Computed values

Pr5Ta2O12 [C2/m] was studied in r2SCAN meta-GGA, where its electron mass (along b) equals 2.5 m_e and its electron mass (along c) equals 3.4 m_e.